Crystal & Space group & Case & Functional & Result \\
\hline
Cs2AuCdO & P21/m & - & DFT-r2SCAN & lattice constant a 7.472 Å; lattice constant b 4.891 Å; lattice constant c 8.955 Å; density 6.239 g/cm³; mean distance to the nearest neighbour 2.553 Å; β of the conventional cell 106.0 ° \\
tetragonal Pb2OF2 & P42/nmc, no. 137 & - & DFT-r2SCAN & field gradient Vzz (Pb) -49.4 ×10²¹ V/m²; field gradient's asymmetry (Pb) 0.48; field gradient Vzz (O) 2.20 ×10²¹ V/m²; field gradient's asymmetry (O) 0.52; quadrupole coupling size (O) 1.36 MHz; highest NQR line (O) 0.389 MHz \\
rhombohedral ScSb3Te6 & R-3m, no. 166 & interstitial H (H_i) & DD-RSH-CAM & transition level above valence band (+1/-1) 0.67 eV; transition level below conduction band (+1/-1) 0.26 eV \\
monoclinic La3PTe2 & C2/c, no. 15 & - & r2SCAN+rVV10 & plasma frequency 3.38 eV; rms Fermi velocity 5.48 ×10⁵ m/s; resistivity times mean free path 24.6 ×10⁻¹⁶ Ω m²; lowest plasma frequency 2.94 eV; highest plasma frequency 3.69 eV; resistivity times mean free path along best axis 21.2 ×10⁻¹⁶ Ω m² \\
trigonal Ca4Bi2O9 & P-3c1, no. 165 & - & DFT-r2SCAN & rms displacement along one axis at 0 K (Ca) 0.046 Å; rms displacement along one axis at 0 K (Bi) 0.028 Å; rms displacement along one axis at 0 K (O) 0.058 Å \\
trigonal Sn4GePb3 & P3m1, no. 156 & - & DFT-r2SCAN & density 6.735 g/cm³; mean distance to the nearest neighbour 2.820 Å; lattice constant a 4.655 Å; lattice constant c 15.36 Å; mean distance from the Pb site to its 4 nearest neighbours 2.903 Å \\
tetragonal MnPd4Cu4 (1 0 0) & I4/mmm, no. 139 & 7.9 Å film & DFT (LDA) & density of states within about 0.2 eV of the Fermi level 0.521 states/eV per atom; spin polarisation near the Fermi level -4.48 %; largest spin moment on one atom 3.703 μB \\
monoclinic C5FeO5 & C2/c, no. 15 & at 1 GPa & r2SCAN0 & calculated band gap 5.76 eV \\
K2PbZrTe4 & P2/m & - & AM05 & lowest optical phonon at the zone centre (negative if imaginary) 26.46 cm⁻¹ \\
D019 Ni3Sn & - & - & SCAN+rVV10 & reflectance at 589 nm 59.52 %; refractive index at 589 nm 2.374; extinction coefficient at 589 nm 3.475; refractive index at 193 nm 1.609; extinction coefficient at 193 nm 1.990 \\
Mn9Fe4O24 & Cm & - & DFT-HSE06 & calculated band gap 2.37 eV \\
triclinic TcCl2F5 & P-1, no. 2 & - & r2SCAN+rVV10 shifted to the HSE06 gap & refractive index at long wavelengths 2.18; electronic permittivity 4.73; refractive index at 589 nm 1.98; birefringence at long wavelengths 0.841; birefringence at 589 nm 0.509; onset of direct absorption at 1 per μm 1.01 eV \\